Simulation summary

Q: What does r2SCAN give for ScZr2Al2 (P4/mbm)?
A: The bulk modulus −V(∂P/∂V) is 97.9 GPa.

Task: estimate the r2SCAN+rVV10 result for Sc2IBr2 (C2/m).
Answer: Sc 3d orbital occupancy per atom 1.8, mean energy of the filled scandium 3d states measured from the valence band edge -1.97 eV, I 5p orbital occupancy per atom 5.3, mean energy of the filled iodine 5p states measured from the valence band edge -4.12 eV, Br 4p orbital occupancy per atom 5.4 and mean energy of the filled bromine 4p states measured from the valence band edge -4.60 eV

Q: What does r2SCAN shifted to the HSE06 gap give for BiZn2SbO6 (R3)?
A: The long-wavelength refractive index is 2.09, the electronic dielectric constant is 4.35, the 589 nm refractive index is 2.15, the static electronic birefringence is 0.017, the birefringence Δn at 589 nm is 0.024 and the V-number is 22.

Q: What does HSE06 give for RbTaCl6 (C2/c)?
A: The calculated min. direct gap is 3.95 eV, the calculated band gap including spin-orbit coupling is 3.87 eV and the calculated lowest direct energy gap with spin–orbit effects is 3.89 eV.

Task: estimate the r2SCAN result for Cs2SrNpO6 (Fm-3m).
Answer: Fermi-level density of states g(E_F) in the presence of SOC 0.79 per eV per atom

Task: estimate the PBEsol result for BaS (barium sulfide) (R3m).
Answer: frequency of the lowest Γ-point optical mode (negative values denote imaginary frequencies) 67.42 1/cm, directionally averaged lattice thermal conductivity κ_L at 300 K 3.747 W/(m·K), κ_lat ⊥ c at 300 K 3.790 W/(m·K), c-axis component of the lattice thermal conductivity tensor at 300 K 3.660 W/(m·K) and direction-averaged lattice contribution to the thermal conductivity at 300 K with every element isotopically pure 3.761 W/(m·K)

Q: What does r2SCAN give for CaRhTeO6 (P-31c)?
A: The valence band effective density of states N_v at 300 K is 2.4e+20 cm^-3, the E(VB) − E(VB−1) in the spin channel of the valence-band maximum is 0.00 eV and the energy distance to the opposite-spin VBM is 0.21 eV.

Task: estimate the r2SCAN result for FrCuF5 (Immm).
Answer: mean atomic volume 16.9 Å³/atom

Task: estimate the r2SCAN result for the (001) surface of TiRu7O16 (Immm) (ending in TiRuO4 over Ru2O4).
Answer: E_vac − E_F 4.63 eV

Task: estimate the r2SCAN result for Ni2Rh4IrPt (P4/mmm).
Answer: magnetization 0.43 T and spin polarization P at the Fermi energy -14 %

Task: estimate the r2SCAN+rVV10 result for Cu (110) on V2O5 (001) (remark: this method failed a lab check: work of separation).
Answer: interfacial work of separation 1.27 J m⁻²

Q: What does r2SCAN shifted to the HSE06 gap + spin-orbit coupling give for YBiWO6 (P-31c)?
A: The calculated onset–gap separation (E_onset − E_gap) is 0.70 eV, the direct absorption onset at α = 10 μm⁻¹ is 3.46 eV, the optical absorption coefficient for vertical transitions at a wavelength of 589 nm is 0.00 per μm and the ideal PCE at 0.5 μm absorber thickness (direct transitions only) is 3.4 %.